First-principles data

tetragonal Ni2AuGa (P4/mmm) by r2SCAN+rVV10 → unit cell volume 51.28 Å³, number of atoms in the cell 4
monoclinic CaGeB2O6 (C2/c) by DFT-r2SCAN → cell volume 346.8 Å³, number of atoms in the cell 40
hexagonal HfSSe (P-6m2) by PBE+D3(BJ) → unit cell volume 136.0 Å³, number of formula units Z 2
tetragonal Cs4CuVF8 (I4/mcm) by PBE+U → volume of the conventional unit cell (Z = 4) 1138 Å³
kesterite Cu2ZnGeS4 (I-4) by DFT-HSE06 → volume of the conventional unit cell (16 atoms) 302.8 Å³, volume per atom 18.92 Å³
cubic Li3AuO (Pm-3m) by DFT-PBE → unit cell volume (Z = 1) 62.39 Å³
MoB3 (R-3m) by DFT-PBEsol → unit cell volume (hexagonal axes, 24 atoms) 217.2 Å³, volume per atom 9.050 Å³
Zr2Al (I4/mcm) by DFT-r2SCAN → cell volume V 252.2 Å³, number of atoms in the cell 12, volume per atom 21.02 Å³